Task: estimate the DFT-r2SCAN result for LaAgCd (P-6m2).
Answer: E_hull 0.0 meV atom⁻¹, cohesion energy 2.98 eV atom⁻¹, density of states at the Fermi level 0.55 per eV per atom, unrenormalised electronic heat capacity coefficient 3.84 mJ/(mol K²) and theoretical density 7.79 g cm⁻³

Task: estimate the r2SCAN+rVV10 result for Bi2La6Sb3Se (C2/m).
Answer: E_hull 8 meV atom⁻¹, cohesion energy 5.04 eV atom⁻¹, density of states at the Fermi level 0.23 per eV per atom, unrenormalised electronic heat capacity coefficient 6.5 mJ/(mol K²), theoretical density 6.86 g cm⁻³ and formation energy with SOC -1.573 eV atom⁻¹

Task: estimate the DFT-r2SCAN result for Ga3RhY4 (Pmm2).
Answer: E_hull 39 meV atom⁻¹, cohesion energy 4.56 eV atom⁻¹, density of states at the Fermi level 0.87 per eV per atom, unrenormalised electronic heat capacity coefficient 16.32 mJ/(mol K²) and theoretical density 5.97 g cm⁻³

Task: estimate the DFT-r2SCAN result for Sn2RhCoLa (P4/nmm).
Answer: E_hull 124 meV atom⁻¹, cohesion energy 4.68 eV atom⁻¹, density of states at the Fermi level 0.52 per eV per atom, unrenormalised electronic heat capacity coefficient 6.10 mJ/(mol K²), theoretical density 8.48 g cm⁻³ and formation energy with SOC -0.551 eV atom⁻¹

Q: What does DFT-r2SCAN give for Ti2ScSb (Cmcm)?
A: The E_hull is 0.0 meV atom⁻¹, the cohesion energy is 4.62 eV atom⁻¹, the density of states at the Fermi level is 0.86 per eV per atom, the unrenormalised electronic heat capacity coefficient is 8.08 mJ/(mol K²), the theoretical density is 5.39 g cm⁻³ and the formation energy with SOC is -0.636 eV atom⁻¹.

Task: estimate the DFT-r2SCAN result for Rh2MoW (I4/mmm).
Answer: E_hull 25 meV atom⁻¹, cohesion energy 6.29 eV atom⁻¹, density of states at the Fermi level 0.45 per eV per atom, unrenormalised electronic heat capacity coefficient 4.24 mJ/(mol K²), theoretical density 13.85 g cm⁻³ and formation energy with SOC -0.165 eV atom⁻¹

Q: What does DFT-r2SCAN give for Ga8CoEr2 (P4/mmm)?
A: The E_hull is 6 meV atom⁻¹, the density of states at the Fermi level is 0.32 per eV per atom, the unrenormalised electronic heat capacity coefficient is 8.4 mJ/(mol K²) and the theoretical density is 8.29 g cm⁻³.

Q: What does DFT-r2SCAN give for Fe5Zr2SiB2 (Pm)?
A: The E_hull is 229 meV atom⁻¹, the cohesion energy is 5.48 eV atom⁻¹, the density of states at the Fermi level is 0.39 per eV per atom, the unrenormalised electronic heat capacity coefficient is 9.1 mJ/(mol K²) and the theoretical density is 7.38 g cm⁻³.

Task: estimate the DFT-r2SCAN result for Pd5MgTe (P4/mmm).
Answer: E_hull 0.0 meV atom⁻¹, cohesion energy 3.96 eV atom⁻¹, density of states at the Fermi level 0.31 per eV per atom, unrenormalised electronic heat capacity coefficient 5.11 mJ/(mol K²), theoretical density 9.56 g cm⁻³ and formation energy with SOC -0.456 eV atom⁻¹

Q: What does DFT-r2SCAN give for Mg3CoNi2 (Fd-3m)?
A: The E_hull is 31 meV atom⁻¹, the cohesion energy is 3.27 eV atom⁻¹, the density of states at the Fermi level is 0.63 per eV per atom, the unrenormalised electronic heat capacity coefficient is 8.94 mJ/(mol K²) and the theoretical density is 4.61 g cm⁻³.

Task: estimate the r2SCAN+rVV10 result for VMn2Tl3Te6 (C2/m).
Answer: E_hull 12 meV atom⁻¹, cohesion energy 3.28 eV atom⁻¹, density of states at the Fermi level 0.39 per eV per atom, unrenormalised electronic heat capacity coefficient 11.2 mJ/(mol K²), theoretical density 7.56 g cm⁻³ and formation energy with SOC -0.427 eV atom⁻¹

Q: What does DFT-r2SCAN give for AuZrSc2N (P4/mmm)?
A: The E_hull is 33 meV atom⁻¹, the cohesion energy is 5.63 eV atom⁻¹, the density of states at the Fermi level is 0.59 per eV per atom, the unrenormalised electronic heat capacity coefficient is 6.95 mJ/(mol K²), the theoretical density is 7.66 g cm⁻³ and the formation energy with SOC is -1.261 eV atom⁻¹.

Q: What does DFT-r2SCAN give for NbPt5Al4 (Pmmm)?
A: The E_hull is 97 meV atom⁻¹, the cohesion energy is 5.85 eV atom⁻¹, the density of states at the Fermi level is 0.40 per eV per atom, the unrenormalised electronic heat capacity coefficient is 9.5 mJ/(mol K²), the theoretical density is 13.2 g cm⁻³ and the formation energy with SOC is -0.905 eV atom⁻¹.

Task: estimate the DFT-r2SCAN result for ZnRhNiNb (I-4m2).
Answer: E_hull 30 meV atom⁻¹, cohesion energy 4.90 eV atom⁻¹, density of states at the Fermi level 0.33 per eV per atom, unrenormalised electronic heat capacity coefficient 3.16 mJ/(mol K²) and theoretical density 9.67 g cm⁻³

Task: estimate the DFT-r2SCAN result for Zn8Sb (I4/mmm).
Answer: E_hull 138 meV atom⁻¹, cohesion energy 1.47 eV atom⁻¹, density of states at the Fermi level 0.30 per eV per atom, unrenormalised electronic heat capacity coefficient 6.30 mJ/(mol K²), theoretical density 7.37 g cm⁻³ and formation energy with SOC 0.123 eV atom⁻¹

Q: What does DFT-r2SCAN give for CrFe2GaC (P4/mmm)?
A: The E_hull is 141 meV atom⁻¹, the cohesion energy is 4.61 eV atom⁻¹, the density of states at the Fermi level is 0.58 per eV per atom, the unrenormalised electronic heat capacity coefficient is 6.85 mJ/(mol K²) and the theoretical density is 7.24 g cm⁻³.

Task: estimate the r2SCAN+U result for Fe2Tl2O7 (R-3m).
Answer: E_hull 100 meV atom⁻¹, density of states at the Fermi level 0.13 per eV per atom, unrenormalised electronic heat capacity coefficient 3.3 mJ/(mol K²), theoretical density 8.33 g cm⁻³ and formation energy with SOC -1.050 eV atom⁻¹

Q: What does DFT-r2SCAN give for Ba7PtAu3 (Cm)?
A: The E_hull is 66 meV atom⁻¹, the cohesion energy is 3.33 eV atom⁻¹, the density of states at the Fermi level is 0.74 per eV per atom, the unrenormalised electronic heat capacity coefficient is 19.0 mJ/(mol K²), the theoretical density is 6.44 g cm⁻³ and the formation energy with SOC is -0.572 eV atom⁻¹.

Task: estimate the DFT-r2SCAN result for Y2Mn2Ga2C (C2/m).
Answer: E_hull 0.0 meV atom⁻¹, cohesion energy 4.55 eV atom⁻¹, density of states at the Fermi level 0.38 per eV per atom, unrenormalised electronic heat capacity coefficient 6.23 mJ/(mol K²) and theoretical density 5.91 g cm⁻³

Q: What does DFT-r2SCAN give for ZnIr5Mg2B2 (P4/mbm)?
A: The E_hull is 0.0 meV atom⁻¹, the cohesion energy is 5.79 eV atom⁻¹, the density of states at the Fermi level is 0.30 per eV per atom, the unrenormalised electronic heat capacity coefficient is 7.0 mJ/(mol K²), the theoretical density is 14.15 g cm⁻³ and the formation energy with SOC is -0.485 eV atom⁻¹.

Task: estimate the DFT-r2SCAN result for Zn4IrMg (P6/mmm).
Answer: E_hull 66 meV atom⁻¹, cohesion energy 2.70 eV atom⁻¹, density of states at the Fermi level 0.22 per eV per atom, unrenormalised electronic heat capacity coefficient 3.12 mJ/(mol K²), theoretical density 9.16 g cm⁻³ and formation energy with SOC -0.237 eV atom⁻¹

Task: estimate the DFT-r2SCAN result for PtCoMo2 (Pmm2).
Answer: E_hull 81 meV atom⁻¹, cohesion energy 5.51 eV atom⁻¹, density of states at the Fermi level 0.47 per eV per atom, unrenormalised electronic heat capacity coefficient 4.40 mJ/(mol K²), theoretical density 13.01 g cm⁻³ and formation energy with SOC -0.093 eV atom⁻¹

Q: What does r2SCAN+rVV10 give for Ag7SbTe6 (R3)?
A: The E_hull is 59 meV atom⁻¹, the cohesion energy is 2.88 eV atom⁻¹, the density of states at the Fermi level is 0.52 per eV per atom, the unrenormalised electronic heat capacity coefficient is 17.2 mJ/(mol K²), the theoretical density is 7.45 g cm⁻³ and the formation energy with SOC is -0.024 eV atom⁻¹.

Task: estimate the DFT-r2SCAN result for AlZnAu2 (P4mm).
Answer: E_hull 11 meV atom⁻¹, cohesion energy 3.29 eV atom⁻¹, density of states at the Fermi level 0.24 per eV per atom, unrenormalised electronic heat capacity coefficient 2.28 mJ/(mol K²), theoretical density 12.31 g cm⁻³ and formation energy with SOC -0.326 eV atom⁻¹